LDA predicts that a Fe dopant on a Ru site (next to 8 Al) in TiTa2Ru5Al2 (P4/mmm, #123) (4% Fe) has a density of states within about 0.4 eV of the Fermi level of 0.464 states/eV per atom. r²SCAN+rVV10 with HSE06 band edges predicts that a S vacancy defect in MoSeS (P-3m1, #164) (in the growth that favours it most) has a formation energy with Fermi level at valence band top (charge 0) of 1.80 eV and a formation energy with Fermi level at valence band top (charge -1) of 2.74 eV. HSE06 predicts that BaInGeF (P4/nmm) has a magnetic moment of 0.00 μB per atom. r²SCAN predicts that HfOSe (P213, #198) has a powder d of 22.2 pm/V, a largest d with pump and harmonic polarised alike of 30.4 pm/V, a refractive index of 2.749 and a Miller ratio of 0.079 pm/V. r²SCAN+U predicts that MnGa2MoO8 (Cmmm, #65) has a distance to the next valence band of its spin of 0.34 eV. r²SCAN+U gives Cu2Mn3O8(31-1) (C2/m, #12) (outermost layer O, subsurface MnO2) an outer atoms move out from slab middle (O) of -0.06 Å. r²SCAN predicts that VMoGaC (P63mc, #186) has a nearest neighbours (V–C) of 2.02 Å, a nearest neighbours (Mo–C) of 2.11 Å and a nearest neighbours (V–Ga) of 2.68 Å. r²SCAN and r²SCAN+rVV10 predicts that Ge3AsP2 (C2/m, #12) has an electronic permittivity of 11.5, an ionic permittivity of 0.94, a refractive index of 3.39, a birefringence of 0.243, a reflectance below the gap of 0.296 and an electronic polarisability of 24.8 Å³ per formula unit. r²SCAN+U gives Mg2Mn2Ta2O9 (P-3c1, #165) an energy above hull of 0.0 meV/atom, a density of 6.52 g/cm³ and a formation energy with spin-orbit coupling of -2.903 eV/atom. r²SCAN gives Ti5Ga2Si2 (Cmce, #64) a volume of 15.9 Å³ per atom. r²SCAN + spin-orbit coupling predicts that mobile holes (h⁺) in KNaTeO3·3H2O (P31c, #159) has a Seebeck coefficient at 600 K (doping 1e+18 per cm³) of 781 μV/K, a Seebeck coefficient at 600 K (doping 1e+19 per cm³) of 582 μV/K, a Seebeck coefficient at 600 K (doping 1e+20 per cm³) of 384 μV/K and a Seebeck coefficient at 600 K (doping 1e+21 per cm³) of 180 μV/K. r²SCAN+rVV10 gives GaP3N6 (P21) a volume of 10.8 Å³ per atom.